crystal	space group	theory	result
VWMo2Si8	I-4m2	PET-OMAD-S (machine-learned potential)	unit cell volume (24 atoms) 314.9 Å³
monoclinic La2Pd3Sn2	C2/m, monoclinic	r2SCAN meta-GGA	unit cell volume 324.5 Å³; number of atoms in the cell 14; volume per atom 23.18 Å³
Ca5Si2O8(O2)	P21/c	HSE06 hybrid DFT	unit cell volume (34 atoms) 469.5 Å³
orthorhombic Y4InSe3	Cmmm, orthorhombic	r²SCAN+rVV10	unit cell volume 403.4 Å³; number of formula units Z 2
trigonal BaZrP2O8	P-3m1, trigonal	HSE06 hybrid DFT	unit cell volume (12 atoms) 183.1 Å³
rhombohedral CdInGaSiO6	R3, rhombohedral	HSE06 hybrid DFT	unit cell volume (hexagonal axes, Z = 3) 320.3 Å³; volume per atom 10.68 Å³
monoclinic ErCu(TeO3)2Br	P2_1/c, monoclinic	r²SCAN+U	unit cell volume (44 atoms) 738.3 Å³
rhombohedral In4Ga3P3As4	R3m, rhombohedral	HSE06 hybrid DFT	unit cell volume (hexagonal axes, Z = 3) 1046 Å³
monoclinic HfNbSi2O8	P2, monoclinic	PET-OMAD-S (machine-learned potential)	unit cell volume 128.6 Å³; number of atoms in the cell 12
tetragonal YHfCu2	P4/mmm, tetragonal	r2SCAN meta-GGA	unit cell volume (Z = 1) 74.88 Å³; volume per atom 18.72 Å³
Pd2Ni2GeTi	P4mm	BEEF-vdW	unit cell volume (Z = 1) 86.97 Å³
monoclinic MnFeTa2O8	Cm, monoclinic	PET-OMat-S (machine-learned potential)	unit cell volume (24 atoms) 317.1 Å³